a-Zr$_{50}$Nb$_{29}$Ta$_{21}$
functional: r²SCAN
remark: a learned potential made the glass; some cells are partly ordered; this method failed its lab check
κ$_{tot}$ at 600 K: 12.2 W/m·K

amorphous W65Si29Al6
functional: r²SCAN
remark: a learned potential made the glass; some cells are partly ordered; this method failed its lab check
κ$_{tot}$ at 600 K: 8.66 W/m·K

a-Zr$_{54}$Cu$_{46}$
functional: r²SCAN
remark: a learned potential made the glass; this method failed its lab check
κ$_{tot}$ at 100 K: 1.94 W/m·K
κ$_{tot}$ at 150 K: 2.74 W/m·K
κ$_{tot}$ at 200 K: 3.51 W/m·K
κ$_{tot}$ at 250 K: 4.27 W/m·K
κ$_{tot}$ at 400 K: 6.56 W/m·K
κ$_{tot}$ at 500 K: 8.11 W/m·K

a-Cu$_{50}$Nb$_{12.5}$Ni$_{12.5}$Ti$_{12.5}$Zr$_{12.5}$
functional: r²SCAN
remark: a learned potential made the glass; this method failed its lab check
κ$_{tot}$ at 600 K: 9.72 W/m·K

a-Ta$_{80}$Si$_{20}$
functional: r²SCAN
remark: a learned potential made the glass; this method failed its lab check
κ$_{tot}$ at 600 K: 8.92 W/m·K

a-Zr$_{75}$Ni$_{25}$
functional: r²SCAN
remark: a learned potential made the glass; this method failed its lab check
κ$_{tot}$ at 100 K: 2.06 W/m·K
κ$_{tot}$ at 150 K: 2.90 W/m·K
κ$_{tot}$ at 200 K: 3.72 W/m·K
κ$_{tot}$ at 250 K: 4.52 W/m·K
κ$_{tot}$ at 400 K: 6.94 W/m·K
κ$_{tot}$ at 500 K: 8.56 W/m·K

amorphous W65Si35
functional: r²SCAN
remark: a learned potential made the glass; this method failed its lab check
κ$_{tot}$ at 100 K: 1.83 W/m·K
κ$_{tot}$ at 150 K: 2.58 W/m·K
κ$_{tot}$ at 200 K: 3.29 W/m·K
κ$_{tot}$ at 250 K: 3.99 W/m·K
κ$_{tot}$ at 400 K: 6.08 W/m·K
κ$_{tot}$ at 500 K: 7.50 W/m·K

a-Ca$_{68}$Ti$_{20}$Mg$_{12}$
functional: r²SCAN
remark: a learned potential made the glass; the alloy has partly unmixed; this method failed its lab check
κ$_{tot}$ at 100 K: 2.75 W/m·K
κ$_{tot}$ at 150 K: 3.97 W/m·K
κ$_{tot}$ at 200 K: 5.15 W/m·K
κ$_{tot}$ at 250 K: 6.30 W/m·K
κ$_{tot}$ at 400 K: 9.73 W/m·K
κ$_{tot}$ at 500 K: 12.0 W/m·K

a-Mo$_{46}$Al$_{20}$B$_{34}$
functional: r²SCAN
remark: a learned potential made the glass; this method failed its lab check
κ$_{tot}$ at 100 K: 1.60 W/m·K
κ$_{tot}$ at 150 K: 2.28 W/m·K
κ$_{tot}$ at 200 K: 2.91 W/m·K
κ$_{tot}$ at 250 K: 3.53 W/m·K
κ$_{tot}$ at 400 K: 5.39 W/m·K
κ$_{tot}$ at 500 K: 6.67 W/m·K